First-principles data

crystal  space group  functional  DOS(E_F) [per eV per atom]
GaRh₂Y₂  No. 71  r2SCAN meta-GGA  0.50